Crystal; Symmetry; Theory; Remark; Result
Cu2GeS3; Fdd2; r2SCAN; -; cell volume V (Z = 16) 1755 Å³
AlSbO4; P21; MACE-MPA-0 (machine-learned potential); -; cell volume V (Z = 2) 238.7 Å³
Li2CdSiS4; I-4, tetragonal; PET-OMAD-S+D3(BJ) (machine-learned potential); -; cell volume V (Z = 2) 312.9 Å³
elpasolite Na2LiAlH6; -; HSE06; -; "cell volume V 389.6 Å³; number of formula units Z 4; volume per atom 9.740 Å³"
ordered Cd0.5Zn0.5O; P3m1, trigonal; MACE-MPA-0 (machine-learned potential); -; "cell volume V 58.33 Å³; number of atoms in the cell 4"
Cu2Mg2PH4Cl7; Pc; r2SCAN; -; "cell volume V 637.4 Å³; number of atoms in the cell 32"
ZrSSe; P2/m, monoclinic; PBE+D3(BJ); -; "cell volume V 138.8 Å³; number of formula units Z 2"
MgSc2ZrN4; I-42m, tetragonal; HSE06; -; "cell volume V 229.1 Å³; number of formula units Z 2"
marcasite iron ditelluride; Pnnm, orthorhombic; PBE; -; cell volume V (Z = 2) 127.5 Å³
ordered Ga0.5Al0.5N; P4/mmm, tetragonal; PBEsol; -; "cell volume V (4 atoms) 35.50 Å³; volume per atom 8.875 Å³"
Mg3ScS4; Cmmm, orthorhombic; rev-vdW-DF2; -; cell volume V (16 atoms) 282.2 Å³
V6AlSiC4; P-6m2, hexagonal; PBEsol; -; "cell volume V (12 atoms) 125.6 Å³; volume per atom 10.47 Å³"
HfMgAl2; P4/mmm, tetragonal; HSE06; -; cell volume V (Z = 1) 72.15 Å³
K2PbSe2O8; R-3m, rhombohedral; LDA; -; "cell volume V (hexagonal axes) 560.1 Å³; number of formula units Z 3"
NbSbSe4; Cmc2_1, orthorhombic; r2SCAN+rVV10; -; "cell volume V 577.9 Å³; number of formula units Z 4"
HfTi7Si8; Cm, monoclinic; PET-OMat-S (machine-learned potential); -; "cell volume V 488.3 Å³; number of formula units Z 2"
Er5Pd2In4; Pbam, orthorhombic; r2SCAN; -; cell volume V (Z = 2) 517.4 Å³
α-germanium telluride; R3m, rhombohedral; PBEsol; -; "cell volume V (hexagonal axes) 156.5 Å³; number of formula units Z 3; volume per atom 26.08 Å³"
molybdenum diselenide; P-6m2, hexagonal; rev-vdW-DF2; -; cell volume V (3 atoms) 67.18 Å³
FeMoO3; R3c; r2SCAN+U; -; "cell volume V (hexagonal axes) 333.9 Å³; number of formula units Z 6"
ScCo2Ag; P4/mmm, tetragonal; HSE06; doubtful: it relaxed to a cell whose proportions differ from the given one's by over 8%; "cell volume V 63.18 Å³; number of formula units Z 1; volume per atom 15.80 Å³"
Ca2PtIn; Fm-3m, cubic; r2SCAN; -; cell volume V (16 atoms) 383.2 Å³
ScB3N4; Pmm2, orthorhombic; PBE+D3(BJ); -; cell volume V (Z = 1) 79.22 Å³
RbGaTe2; P63/mmc; WC; -; "cell volume V (8 atoms) 257.2 Å³; volume per atom 32.15 Å³"
Nb4CoRh3; Fmm2, orthorhombic; PBEsol; -; "cell volume V 480.7 Å³; number of atoms in the cell 32"
ordered Mg0.5Zn0.5O; P3m1, trigonal; PBEsol; -; "cell volume V (8 atoms) 94.68 Å³; volume per atom 11.83 Å³"
spinel tin nitride; Fd-3m, cubic; RPBE; -; "cell volume V 779.0 Å³; number of formula units Z 8"
Mg2Pt5Ge; Pbam, orthorhombic; r2SCAN; -; "cell volume V 240.3 Å³; number of atoms in the cell 16; volume per atom 15.02 Å³"
BaGe2NbN5; P2_12_12_1, orthorhombic; r2SCAN; -; "cell volume V 552.6 Å³; number of atoms in the cell 36"
Mg2La2CuAgP4; Cm, monoclinic; r2SCAN; -; cell volume V (Z = 2) 427.5 Å³
Rb3K2AgO2Te; P-4m2, tetragonal; HSE06; -; "cell volume V 296.6 Å³; number of formula units Z 1"
Ga2Al2N3As; Cm; SevenNet-0 (machine-learned potential); -; "cell volume V 224.2 Å³; number of atoms in the cell 16"